When Ba2La6Te3S5 (Imm2) is calculated with PBEsol, the volume of the unit cell is 935.5 Å³, the number of formula units Z is 2 and the volume per atom is 29.24 Å³.

When tetragonal Ag2Au5Zn (I4/mmm) is calculated with r2SCAN, the volume of the unit cell (Z = 2) is 272.2 Å³.